Simulation summary

r²SCAN+rVV10 predicts that Ba$_2$PdF$_6$ (Cmce) has a unit-cell volume (Z = 4) of 578.9 Å³.
PBE predicts that cubic K2SnBr6 (Fm-3m) has a unit cell volume of 1279 Å³, a number of formula units Z of 4 and a volume per atom of 35.52 Å³.
optPBE-vdW gives layered lithium niobite a volume of the conventional unit cell of 77.91 Å³ and a number of formula units Z of 2.
PBEsol gives LiMgPtSn (F-43m) a unit-cell volume (Z = 4) of 264.0 Å³ and a volume per atom of 16.50 Å³.
SevenNet-0 (machine-learned potential) gives Ca$_2$Rh (I4/mmm) (remark: doubtful: it relaxed to a cell whose proportions differ from the given one's by over 8%) a volume of the conventional unit cell of 154.1 Å³ and a number of atoms in the cell of 6.
TPSS gives delta-TaN (Fm-3m) a unit cell volume of 86.10 Å³ and a number of atoms in the cell of 8.
LDA gives HfZrCN (R3m) a cell volume (hexagonal axes, Z = 3) of 142.2 Å³.
PET-OMat-S (machine-learned potential) predicts that In2Sc3AlN6 (Cm) has a unit-cell volume of 277.3 Å³ and a number of atoms in the cell of 24.
r²SCAN gives VPt3 (Pm-3m) a cell volume (4 atoms) of 59.23 Å³.
PBEsol gives PtNi$_2$ (Immm) a volume of the conventional unit cell of 72.49 Å³ and a number of atoms in the cell of 6.
PET-OMat-S (machine-learned potential) predicts that alpha-germanium telluride (R3m) has a volume of the unit cell (hexagonal axes) of 170.1 Å³ and a number of atoms in the cell of 6.
PBE predicts that HfTi3S2O6 (C2/m) has a unit cell volume of 312.9 Å³ and a number of atoms in the cell of 24.
PBEsol predicts that Pd$_2$Au (Cmcm) has a cell volume V of 183.9 Å³ and a number of atoms in the cell of 12.
r²SCAN gives Fe$_5$Ga$_3$ (Cmmm) a unit cell volume (Z = 2) of 203.4 Å³ and a volume per atom of 12.71 Å³.
r²SCAN predicts that NaBi(SO$_4$)$_2$ (P2$_1$/m) has a unit cell volume of 317.0 Å³ and a number of atoms in the cell of 24.
LDA gives VOF (vanadium(III) oxyfluoride) (R$\bar{3}$) a unit-cell volume (hexagonal axes, Z = 18) of 552.2 Å³.